Computed values

Crystal; Space group; System; Method; Result
monoclinic HfTa5C5; C2/m, No. 12; -; DFT (r2SCAN); "plasma frequency 3.85 eV; Fermi velocity vF (rms) 4.96 ×10⁵ m/s; product of electrical resistivity ρ and carrier mean free path λ 18.1 ×10⁻¹⁶ Ω m²; minimum unscreened plasma frequency 3.41 eV; maximum plasma energy ħω_p 4.13 eV; ρλ product along the best axis 16.3 ×10⁻¹⁶ Ω m²"
tetragonal CaLaRu2Sn2; P4mm, No. 99; -; r2SCAN-L; density of states N(E) averaged over approximately EF ± 0.4 eV 0.575 states/eV per atom
monoclinic PbPtS3Se; C2/m, No. 12; lattice fixed to that of SnPtS3Se; hybrid DFT (HSE06); theoretical minimum direct energy gap 0.606 eV
orthorhombic CuCrF8; Cmcm, No. 63; -; r2SCAN+U+rVV10; ρ 3.51 g cm⁻³